At the HSE06 level, PbIn$_{2}$S$_{4}$ in No. 62 shows a calculated least direct gap of 2.46 eV.